Calculated properties

With r²SCAN, we obtain for Mn1 Pd4 Pt1 (#12) an average DOS within approximately ±0.4 eV of the Fermi level of 0.969 states/eV per atom and a maximum local spin moment of 4.135 μ_B.
With vdW-DF-cx, we obtain for InAl6Sb3As4 (C2/m) (at 4 GPa) an average DOS within approximately ±0.4 eV of the Fermi level of 0.357 states/eV per atom.
Calculations on Mo4 Re1 S6 Te4 (#160) (at 1 GPa) with r2SCAN+D3(BJ) yield an average DOS within approximately ±0.4 eV of the Fermi level of 0.268 states/eV per atom.
With GGA-PBEsol, we obtain for a neutral Co interstitial in Ba3Co4Ge4 (I-43m) (33-atom cell) an average DOS within approximately ±0.4 eV of the Fermi level of 0.793 states/eV per atom.
With r2SCAN+SOC, we obtain for Ca2LaN2 (C2/m) an average DOS within approximately ±0.4 eV of the Fermi level of 0.172 states/eV per atom.
Calculations on a neutral missing Ir atom (v_Ir) (13-fold site) in Ir6 Mn1 Ti5 (#71) (24-atom cell) with r²SCAN yield an average DOS within approximately ±0.4 eV of the Fermi level of 0.647 states/eV per atom, a spin polarization ratio near the Fermi energy of -19.28 %, a total spin magnetic moment of the cell of 4.138 μ_B and a maximum local spin moment of 3.363 μ_B.
With GGA-PBEsol, we obtain for Ru1 Si1 Zr1 (#62) (-1.2% uniaxial strain along [001]) an average DOS within approximately ±0.4 eV of the Fermi level of 0.528 states/eV per atom, a strain energy Es of 0.793 meV/atom and a uniaxial stress (+ tensile, − compressive) of -1.278 GPa.
With r2SCAN-L, we obtain for substitutional Bi on the Se site (Bi_Se) in As2 Se1 Si1 Y4 (#119) (1 in 8) an average DOS within approximately ±0.4 eV of the Fermi level of 0.233 states/eV per atom.
With LDA, we obtain for Ti2Ag (I4/mmm) an average DOS within approximately ±0.4 eV of the Fermi level of 0.846 states/eV per atom.
With HISS, we obtain for a neutral missing Y atom (v_Y) in Mg3 Y1 Zn3 (#176) (28-atom cell) an average DOS within approximately ±0.4 eV of the Fermi level of 0.365 states/eV per atom.
Calculations on BaTl2O4 (Cmcm) (+1.5% uniaxial strain along [001]) with OFR2 yield an average DOS within approximately ±0.4 eV of the Fermi level of 0.258 states/eV per atom.
Calculations on a neutral Ge interstitial in La2Au3Al4Ge (P-4m2) (30-atom cell) with r2SCAN+D3(BJ)+SOC yield an average DOS within approximately ±0.4 eV of the Fermi level of 0.294 states/eV per atom.
Calculations on MgLu2B6 (P6/mmm) (P6/mmm order with 67% unlike pairs) with rev-vdW-DF2 yield an average DOS within approximately ±0.4 eV of the Fermi level of 0.257 states/eV per atom.
With GAM, we obtain for Zr4ZnPd17Ag2 (I4mm) an average DOS within approximately ±0.4 eV of the Fermi level of 0.337 states/eV per atom.
With HSE06, we obtain for substitutional Se on the C site (Se_C) (next to 6 Ta) in C2 N3 Nb3 Ta2 (#156) (1 in 8) an average DOS within approximately ±0.4 eV of the Fermi level of 0.311 states/eV per atom.
Calculations on a neutral missing Ge atom (v_Ge) in Ge1 Ni3 Pt1 Si3 (#146) (32-atom cell) with GGA-PBEsol yield an average DOS within approximately ±0.4 eV of the Fermi level of 0.364 states/eV per atom.